{"formula": "monoclinic NaCaSiO3(OH)", "sg": "P2_1", "case": "nitrogen-on-oxygen substitution, site 2a at 0.29 0.69 0.29, in the growth that favours it most", "xc": "r2SCAN with HSE06 band edges", "E_form at the VBM (q = +2) [eV]": 1.05, "E_form at the VBM (q = +1) [eV]": 1.95, "E_form at the VBM (q = 0) [eV]": 4.04, "E_form at the VBM (q = -1) [eV]": 6.35}
{"formula": "HfIr3(111)/ZrIr3(111) interface", "xc": "r2SCAN+rVV10", "ideal work of separation [J/m²]": 6.05, "shortest nearest-neighbor distance across the interface [angstrom]": 2.78, "contact potential difference V_CPD [eV]": 0.110}